With DFT (r2SCAN), we obtain for IrAsS in Pca21 an electron effective mass for density of states calculations of 0.65 m_e, a conduction band effective density of states Nc at 300 K of 1.3e+19 cm⁻³, a ΔE to next CB of 0.67 eV, a mh of 0.78 m_e, a hole density-of-states effective mass of 3.1 m_e and an effective density of states in the valence band at 300 K of 1.4e+20 cm⁻³.
With r2SCAN+U, we obtain for F8MoPb2Rb in P2/m an electron effective mass for density of states calculations of 1.1 m_e, a conduction band effective density of states Nc at 300 K of 3.1e+19 cm⁻³, a gap to the next-higher conduction band in the same spin channel of 0.25 eV, a mh of 22 m_e, a hole density-of-states effective mass of 14 m_e and an effective density of states in the valence band at 300 K of 1.3e+21 cm⁻³.
Calculations on BaBi2S4 in P-6 with r2SCAN+rVV10 yield an electron effective mass for density of states calculations of 1.4 m_e, a conduction band effective density of states Nc at 300 K of 4.3e+19 cm⁻³, a ΔE to next CB of 0.01 eV, a mh of 3.1 m_e, a hole density-of-states effective mass of 6.7 m_e and an effective density of states in the valence band at 300 K of 4.4e+20 cm⁻³.
With r2SCAN+U, we obtain for CoF6PbRb2 in C2/m an electron effective mass for density of states calculations of 19 m_e, a conduction band effective density of states Nc at 300 K of 2.1e+21 cm⁻³, a gap to the next-higher conduction band in the same spin channel of 0.50 eV, a mh of 9.6 m_e, a hole density-of-states effective mass of 7.4 m_e and an effective density of states in the valence band at 300 K of 5e+20 cm⁻³.
With DFT (r2SCAN), we obtain for ScPaTiO6 in P-31c an electron effective mass for density of states calculations of 5.9 m_e, a conduction band effective density of states Nc at 300 K of 3.6e+20 cm⁻³, a ΔE to next CB of 0.05 eV, a mh of 2.2 m_e, a hole density-of-states effective mass of 3.3 m_e and an effective density of states in the valence band at 300 K of 1.5e+20 cm⁻³.
With r2SCAN+rVV10, we obtain for CaInP in P3m1 an electron effective mass for density of states calculations of 1.3 m_e, a conduction band effective density of states Nc at 300 K of 3.8e+19 cm⁻³, a ΔE to next CB of 0.54 eV, a mh of 0.33 m_e, a hole density-of-states effective mass of 0.52 m_e and an effective density of states in the valence band at 300 K of 9.5e+18 cm⁻³.
Calculations on Cu5O8Zn in F-43m with DFT (r2SCAN) yield an electron effective mass for density of states calculations of 2.4 m_e, a conduction band effective density of states Nc at 300 K of 9.1e+19 cm⁻³, a gap to the next-higher conduction band in the same spin channel of 0.43 eV, a mh of 2.6 m_e, a hole density-of-states effective mass of 8.7 m_e and an effective density of states in the valence band at 300 K of 6.4e+20 cm⁻³.
With DFT (r2SCAN), we obtain for GdLiOSe in P4/nmm an electron effective mass for density of states calculations of 3.5 m_e, a conduction band effective density of states Nc at 300 K of 1.6e+20 cm⁻³, a gap to the next-higher conduction band in the same spin channel of 0.17 eV, a mh of 0.75 m_e, a hole density-of-states effective mass of 3.8 m_e and an effective density of states in the valence band at 300 K of 1.8e+20 cm⁻³.
With DFT (r2SCAN), we obtain for GeLa3LiS7 in P6_3 an electron effective mass for density of states calculations of 1.6 m_e, a conduction band effective density of states Nc at 300 K of 5.2e+19 cm⁻³, a ΔE to next CB of 0.25 eV, a mh of 0.83 m_e, a hole density-of-states effective mass of 1.0 m_e and an effective density of states in the valence band at 300 K of 2.6e+19 cm⁻³.
With DFT (r2SCAN), we obtain for HoO6RhSr3 in R-3c an electron effective mass for density of states calculations of 14 m_e, a conduction band effective density of states Nc at 300 K of 1.3e+21 cm⁻³, a ΔE to next CB of 0.00 eV, a mh of 5.1 m_e, a hole density-of-states effective mass of 10 m_e and an effective density of states in the valence band at 300 K of 8.3e+20 cm⁻³.
Calculations on CsKTl2Br4 in P2/m with r2SCAN+rVV10 yield an electron effective mass for density of states calculations of 0.48 m_e, a conduction band effective density of states Nc at 300 K of 8.3e+18 cm⁻³, a ΔE to next CB of 0.67 eV, a mh of 1.7 m_e, a hole density-of-states effective mass of 2.1 m_e and an effective density of states in the valence band at 300 K of 7.4e+19 cm⁻³.
Calculations on C14H10F2O4S2 in P-1 with r2SCAN+rVV10 yield an electron effective mass for density of states calculations of 7.9 m_e, a conduction band effective density of states Nc at 300 K of 5.6e+20 cm⁻³, a ΔE to next CB of 0.08 eV, a mh of 9.8 m_e, a hole density-of-states effective mass of 7.5 m_e and an effective density of states in the valence band at 300 K of 5.1e+20 cm⁻³.
With r2SCAN+U, we obtain for BiMn2O2(PO4) in Pnma an electron effective mass for density of states calculations of 2.0 m_e, a conduction band effective density of states Nc at 300 K of 7.2e+19 cm⁻³, a gap to the next-higher conduction band in the same spin channel of 0.01 eV, a mh of 2.6 m_e, a hole density-of-states effective mass of 3.6 m_e and an effective density of states in the valence band at 300 K of 1.7e+20 cm⁻³.
Calculations on Li3AsO4·8H2O in P1 with r2SCAN+rVV10 yield an electron effective mass for density of states calculations of 0.57 m_e, a conduction band effective density of states Nc at 300 K of 1.1e+19 cm⁻³, a ΔE to next CB of 2.65 eV, a mh of 30 m_e, a hole density-of-states effective mass of 19 m_e and an effective density of states in the valence band at 300 K of 2e+21 cm⁻³.
Calculations on pyrostilpnite (Ag3S3Sb) with DFT (r2SCAN) yield an electron effective mass for density of states calculations of 0.84 m_e, a conduction band effective density of states Nc at 300 K of 1.9e+19 cm⁻³, a ΔE to next CB of 0.13 eV, a mh of 1.4 m_e, a hole density-of-states effective mass of 2.8 m_e and an effective density of states in the valence band at 300 K of 1.2e+20 cm⁻³.
Calculations on Rb2CoCl4 in Pnma with r2SCAN+U+rVV10 yield an electron effective mass for density of states calculations of 5.1 m_e, a conduction band effective density of states Nc at 300 K of 2.9e+20 cm⁻³, a gap to the next-higher conduction band in the same spin channel of 0.00 eV, an energy separation to the opposite-spin conduction band minimum of 0.07 eV, a mh of 9.5 m_e and a hole density-of-states effective mass of 4.5 m_e.